First-principles data

DFT (r2SCAN) predicts that the (100) surface of Ru2Si (Fm-3m) has a work function Φ of 4.7 eV.

DFT (r2SCAN) gives the (100) surface of Na11Li5Ba14N6 (F-43m) (ending in 2 Na over 2 Li) a work function Φ of 2.6 eV.